Computed values

Sc4Sn [Imma] by r2SCAN -> unit cell volume (Z = 4) 461.4 Å³
Sc4Cr2O9 [P-3c1, No. 165] by r2SCAN+U -> unit cell volume 330.9 Å³, number of formula units Z 2
barium yttrium oxide (BaY2O4) [Fd-3m, No. 227] by r2SCAN+D3(BJ) -> unit cell volume 978.7 Å³, number of formula units Z 8, volume per atom 17.48 Å³
LiMo2H3 [P-3m1, No. 164] by r2SCAN -> unit cell volume 52.92 Å³, number of atoms in the cell 6
m-hafnium oxide by PET-MAD-S 1.6 (machine-learned potential) -> unit cell volume (12 atoms) 138.9 Å³
YCuTeS [Pnma, No. 62] by r2SCAN+rVV10 -> unit cell volume (Z = 4) 386.4 Å³
LaNi4Zn [P-6m2, No. 187] by r2SCAN -> unit cell volume (6 atoms) 87.24 Å³
Bi11CmO12(SO3)6 [P1, No. 1] by r2SCAN -> unit cell volume (48 atoms) 677.3 Å³
KScHfSnO6 [Pm] by SevenNet-0 (machine-learned potential) -> unit cell volume (Z = 1) 142.1 Å³
RbK2Cu3P2 [R-3m, No. 166] by HSE06 -> unit cell volume (hexagonal axes, Z = 3) 586.8 Å³
Cs3Ge5H [P63/mmc, No. 194] by r2SCAN+rVV10 -> unit cell volume (Z = 2) 661.3 Å³
BaAuPdGe2 [I-4m2, No. 119] by r2SCAN -> unit cell volume 221.3 Å³, number of atoms in the cell 10
LuRu3B2 [P6/mmm] by PBEsol -> unit cell volume 75.96 Å³, number of formula units Z 1
CsMgAgS2 [Cmme] by optB88-vdW -> unit cell volume 543.1 Å³, number of atoms in the cell 20
ZrGeSb [P4/nmm] by r2SCAN+rVV10 -> unit cell volume (6 atoms) 125.9 Å³
Ca2CoAg [P4/mmm, No. 123] by optB88-vdW -> unit cell volume 86.84 Å³, number of formula units Z 1
HgZn5 [P-62m, No. 189] by r2SCAN -> unit cell volume 95.19 Å³, number of formula units Z 1
SiGe [P21] by LDA -> unit cell volume (12 atoms) 223.2 Å³, volume per atom 18.60 Å³
NbCo6Ga5 [Cmmm, No. 65] by r2SCAN -> unit cell volume 292.8 Å³, number of formula units Z 2, volume per atom 12.20 Å³
Zn2SnS4 [I-42m, No. 121] by r2SCAN+D3(BJ) -> unit cell volume (14 atoms) 308.0 Å³
Sc2Cu5Al5 [Pmmm] by r2SCAN -> unit cell volume (Z = 1) 181.8 Å³
Pb2H2O2ClBr [P3m1, No. 156] by SCAN0 -> unit cell volume 153.2 Å³, number of atoms in the cell 8
GaAlNP [Cc, No. 9] by LDA -> unit cell volume 233.7 Å³, number of formula units Z 4
Ti3Co2IrAl6 [Cmmm, No. 65] by HSE06 -> unit cell volume 335.9 Å³, number of formula units Z 2